Computed values

| Compound | Symmetry | Functional | Cell volume [Å³] | Number of formula units Z |
|---|---|---|---|---|
| tungsten triselenide | P6/mmm | PET-OMAD-S (machine-learned potential) | 377.4 | 3 |